With DD-r2SCANH, we obtain for the neutral helium interstitial in antimony sulfoiodide [C2/m, no. 12] (supercell of 36 atoms) a theoretical widest gap in the density of states around E_F of 2.173 eV and a theoretical E_gap (HOMO-LUMO) of 2.173 eV. In experiments on undoped SbSI (phase not stated), the optical gap is 1.92 eV (optical absorption). With DD-RSH-CAM, we obtain for mercury-site cadmium in ordered Hg0.25Zn0.75S [P-43m, no. 215] (1 in every 4 substituted) a theoretical widest gap in the density of states around E_F of 3.028 eV and a theoretical E_gap (HOMO-LUMO) of 3.028 eV. Calculations on tin-site gallium (site 2 of 2) in Sn2BiTaO6 [R3, no. 146] (1 in every 8 substituted) with evGW0@r2SCAN yield a theoretical widest gap in the density of states around E_F of 1.936 eV and a theoretical E_gap (HOMO-LUMO) of 1.936 eV. Calculations on a neutral antimony antisite on the aluminum site in Ga3AlPSb3 [Pmm2, no. 25] (supercell of 32 atoms) with HISS+SOC yield a theoretical widest gap in the density of states around E_F of 0.907 eV and a theoretical E_gap (HOMO-LUMO) of 0.907 eV.